When SnBaK2Te4 (I-42m, no. 121) is calculated with r2SCAN+rVV10, averaged at 300 K, the mean hole mass is 0.92 mₑ. We ran a calculation of effective masses (r2SCAN on HSE06's structure, without spin-orbit coupling) on YSnSbO6 (P312) and found that its mean hole mass is 5.77 mₑ, its density-of-states mass of the electrons is 0.40 mₑ, its electron mass in the lightest direction is 0.38 mₑ, its electron mass in the heaviest direction is 0.47 mₑ, its electrons' distance to the next band at their edge is 3.19 eV and its density-of-states mass of the holes is 14.26 mₑ. When CdSiO3 (R-3) is calculated with a calculation of effective masses (r2SCAN on HSE06's structure, without spin-orbit coupling), the mean hole mass is 2.47 mₑ, the density-of-states mass of the electrons is 0.34 mₑ, the electron mass in the lightest direction is 0.25 mₑ, the electron mass in the heaviest direction is 0.40 mₑ, the electrons' distance to the next band at their edge is 4.40 eV and the density-of-states mass of the holes is 9.50 mₑ. We ran r2SCAN, without spin-orbit coupling, averaged at 300 K on RbCaI3 (Pnma) and found that its mean hole mass is 4.91 mₑ. When rosiaite (PbSb$_2$O$_6$) is calculated with r2SCAN+rVV10, averaged at 300 K, the mean hole mass is 0.73 mₑ. We ran r2SCAN, averaged at 300 K on HfLi$_2$N$_2$ (P$\bar{3}$m1) and found that its mean hole mass is 0.59 mₑ. We ran r2SCAN+rVV10, averaged at 300 K on NbS$_2$Br$_2$ (P$\bar{1}$) and found that its mean hole mass is 2.87 mₑ. We ran a calculation of effective masses (r2SCAN on HSE06's structure, without spin-orbit coupling) on NbCaAsSe (P6$_3$mc) and found that its mean hole mass is 0.35 mₑ, its density-of-states mass of the electrons is 4.56 mₑ, its electron mass in the lightest direction is 0.54 mₑ, its electron mass in the heaviest direction is 1.40 mₑ, its electrons' distance to the next band at their edge is 0.59 eV and its density-of-states mass of the holes is 0.33 mₑ. When SrBON (P21/c) is calculated with r2SCAN, averaged at 300 K, the mean hole mass is 8.06 mₑ. We ran r2SCAN+rVV10, averaged at 300 K on AgI (F$\bar{4}$3m) and found that its mean hole mass is 0.81 mₑ. When BiLiO$_2$ (Pnma) is calculated with r2SCAN+D4, averaged at 300 K, the mean hole mass is 0.70 mₑ. We ran r2SCAN+rVV10, averaged at 300 K on Au$_2$BaGeSe$_4$ (I222) and found that its mean hole mass is 0.45 mₑ.